Simulation summary

At the r2SCAN+rVV10 level, CuF₂Se₆ (space group P-1) shows an average Bader charge of Cu of 1.01 e, an average Bader charge of Se of 0.08 e and an average Bader charge of F of -0.73 e.
According to r2SCAN+rVV10 and HSE06, C₆H₈CoO₄ (space group C2/c) has a wavenumber of the most intense infrared band of 1541 cm-1, a highest infrared intensity among the vibrational modes of 1570 km/mol, a summed IR intensity ΣI_IR of 4576 km/mol and a frequency of the highest polar LO mode of 3107 cm-1.
According to GGA-PBEsol, Hf3ZrO8 (space group Pm) has a computed E_gap of 3.11 eV.
According to r2SCAN shifted to the HSE06 gap, O₅PbRbV (space group C2/c) has a RI at 589 nm (almost normal to the bc plane) of 2.06, a b-axis refractive index at 589 nm of 2.19 and a refractive index (589 nm, 7° from c) of 2.21.
According to r2SCAN with HSE06 band edges, a Sm atom occupying a Mg lattice site in Mg3Nb2O8 (space group Cmce) (8e (0.25, 0.13, 0.25)) (remark: further charges may be stable) has a number of unpaired electrons outside 4f shells in charge state +1 of 0.00 and a number of unpaired electrons outside 4f shells in charge state 0 of 1.
At the r²SCAN level, NbPd₁₂Sc₃ (space group P4/mmm) shows a plasma frequency of 3.32 eV, an rms Fermi velocity ⟨v_F²⟩^(1/2) of 5.11 ×10⁵ m/s, a ρ·λ of 25.0 ×10⁻¹⁶ Ω m², a lowest plasma frequency ωp of 2.79 eV, a largest principal value of ωp of 3.56 eV and an electrical resistivity times electron mean free path (ρ·λ) for transport along the best axis of 21.5 ×10⁻¹⁶ Ω m².
According to r²SCAN, C₄Y₃ (space group P4/mnc) (temperature: 600 K) (remark: metallic, and in good metals electrons carry most of the heat; the lattice part leaves out scattering by electrons, so may be too high) has a κph ∥ a of 2.0 W/mK, a lattice thermal conductivity along the b axis of 2.0 W/mK and a lattice thermal conductivity along [001] of 1.6 W/mK.
According to r²SCAN, Li₇PaSe₆ (space group R3) has a density-of-states mass of conduction electrons of 37 mₑ, a Nc at 300 K of 5.7e+21 cm⁻³, an energy separation between the two lowest conduction bands of 0.15 eV, a valence-band hole effective mass of 3.8 mₑ, a hole DOS effective mass of 12 mₑ and a Nv at 300 K of 1e+21 cm⁻³.